Calculated properties

When ThSi2-type BaGe2 in I41/amd is calculated with GGA-PBEsol, the volume of the unit cell (12 atoms) is 325.4 Å³.